First-principles data

[r2SCAN+rVV10] Sr4AuBi2Sb2 (space group C2/m): states at the Fermi level per eV per atom of its element (Sr 4d) = 0.048, states at the Fermi level per eV per atom of its element (Au 5d) = 0.004, states at the Fermi level per eV per atom of its element (Bi 6s) = 0.019, states at the Fermi level per eV per atom of its element (Bi 6p) = 0.21, states at the Fermi level per eV per atom of its element (Sb 5s) = 0.003, states at the Fermi level per eV per atom of its element (Sb 5p) = 0.030